ZnTaO3 (Pm-3m); vdW-DF; cell volume V (Z = 1) 64.61 Å³; volume per atom 12.92 Å³
Co6RuNi (Pmm2, orthorhombic); r²SCAN; cell volume V 88.88 Å³; number of formula units Z 1
spinel CuTi2S4; r2SCAN+rVV10; cell volume V 983.9 Å³; number of atoms in the cell 56
Ti3GeO8 (Cmmm); r2SCAN+rVV10; cell volume V 241.9 Å³; number of atoms in the cell 24
Ti3VO8 (C222, orthorhombic); PET-OMat-S (machine-learned potential); cell volume V (24 atoms) 280.4 Å³
Y3ScCu4 (Im-3m, cubic); GGA-PBE; cell volume V (Z = 2) 322.9 Å³
P2Te5 (Fdd2, orthorhombic); PET-OMat-S (machine-learned potential); cell volume V 2591 Å³; number of atoms in the cell 56
La2Pt2O7 (Fd-3m); r²SCAN; cell volume V 1171 Å³; number of atoms in the cell 88; volume per atom 13.31 Å³
Sn3S3Se2Te (R3, rhombohedral); r2SCAN+D3(BJ)-ATM+SOC; cell volume V (hexagonal axes, 27 atoms) 701.9 Å³
LiCuSe (P4/nmm, tetragonal); HSE; cell volume V (6 atoms) 95.88 Å³
La5NO2S4 (C2/m); GGA-PBEsol; cell volume V (48 atoms) 1022 Å³
W2Mo3Si3 (Ibam, orthorhombic); r²SCAN; cell volume V 455.4 Å³; number of atoms in the cell 32; volume per atom 14.23 Å³
AlNbSe4Br4 (P-1, triclinic); r2SCAN+rVV10; cell volume V (Z = 2) 566.8 Å³
CoPd2Zn (P4mm, tetragonal); HSE (remark: doubtful); cell volume V 57.32 Å³; number of formula units Z 1; volume per atom 14.33 Å³
Sr2CoScO5 (P2_1, monoclinic); r2SCAN+U; cell volume V (18 atoms) 241.0 Å³; volume per atom 13.39 Å³
Cd3Hg3S2Se4 (P1); r²SCAN; cell volume V 336.8 Å³; number of atoms in the cell 12